Computed values

VWAsP in Pmn21, (010) surface, 17.1 Å film; PBEsol; work function 4.82 eV